crystal & symmetry & functional & result \\
\hline
rhombohedral In2Al2PSb3 & R3m, #160 & DFT (PBEsol) & unit cell volume (hexagonal axes, 24 atoms) 706.6 Å³ \\
Sr2AsI & R-3m & DFT (r2SCAN) & unit cell volume (hexagonal axes, Z = 3) 434.2 Å³; volume per atom 36.18 Å³ \\
orthorhombic intermetallic Ba2Zn5Ga3 & Amm2, #38 & DFT (r2SCAN) & unit cell volume 438.0 Å³; number of atoms in the cell 20 \\
ZrIrGa5 & P4/mmm & DFT (PBEsol) & unit cell volume 117.5 Å³; number of atoms in the cell 7 \\
rhombohedral LuSn2NbO6 (lutetium tin niobium oxide) & R3m, #160 & DFT (r2SCAN) & unit cell volume (hexagonal axes) 441.6 Å³; number of formula units Z 3 \\
hexagonal SrCaO2 (strontium calcium oxide) & P-6m2, #187 & rigid-ion Morse (force field) & unit cell volume 61.37 Å³; number of formula units Z 1; volume per atom 15.34 Å³ \\
cubic LiPd2Si (lithium palladium silicide) & Fm-3m, #225 & HISS & unit cell volume 204.3 Å³; number of formula units Z 4 \\
orthorhombic TaTiGe2Si2 & F222, #22 & DFT (PBEsol) & unit cell volume 355.9 Å³; number of atoms in the cell 24 \\
hexagonal intermetallic SrPtCu4 & P-6m2, #187 & HISS+SOC & unit cell volume 100.5 Å³; number of atoms in the cell 6 \\
L11 PtCu & R-3m, #166 & MACE-MPA-0 (machine-learned potential) & unit cell volume (hexagonal axes, 6 atoms) 83.94 Å³; volume per atom 13.99 Å³ \\
orthorhombic dilithium carbonate (Li2CO3) & C2221, #20 & DFT (r2SCAN) & unit cell volume (Z = 4) 235.2 Å³ \\
tetragonal InAl3P2As2 & P-4m2, #115 & DFT (PBEsol) & unit cell volume 182.5 Å³; number of formula units Z 1; volume per atom 22.81 Å³ \\